When VSiC2 in R3m is calculated with r2SCAN+SOC, the unit cell volume (hexagonal axes, 12 atoms) is 131.0 Å³ and the volume per atom is 10.91 Å³.
We ran MACE-MPA-0 (machine-learned potential) on copper(II) tantalate in P$\bar{1}$ (remark: not the ground state) and found that its unit cell volume (Z = 1) is 116.0 Å³ and its volume per atom is 12.89 Å³.
We ran BEEF-vdW on sodium cuprate(III) in Cmcm and found that its unit cell volume is 224.3 Å³ and its number of formula units Z is 4.
When molybdenum disulphide in P6$_3$mc is calculated with r2SCAN+rVV10, the unit cell volume (6 atoms) is 106.8 Å³.
We ran optB86b-vdW on Sn2ClF5 in P1 and found that its unit cell volume (Z = 1) is 138.8 Å³.
We ran r2SCAN+SOC on Rb$_2$SeCl$_6$ in Fm$\bar{3}$m and found that its unit cell volume is 1024 Å³ and its number of atoms in the cell is 36.
When Dy$_3$NSe$_3$ in Pnma is calculated with r2SCAN+rVV10, the unit cell volume is 639.5 Å³ and the number of atoms in the cell is 28.
When GaMg$_4$Sb in R$\bar{3}$m is calculated with PET-OMAD-S (machine-learned potential), the unit cell volume (hexagonal axes) is 430.1 Å³ and the number of formula units Z is 3.